DFT results

At the hybrid DFT (HSE06) level, the N_S–H_i complex in 2H-MoS2 shows a defect magnetic moment μ in the q = 0 state of 0 μ_B.